r2SCAN+D3(BJ) gives W4Se5Te3 (space group Pm) a conventional cell volume of 270.0 Å³ and a number of formula units Z of 1.

MACE-MPA-0 (machine-learned potential) predicts that GaAl2Sb2As (space group Imm2) has a cell volume (12 atoms) of 331.9 Å³.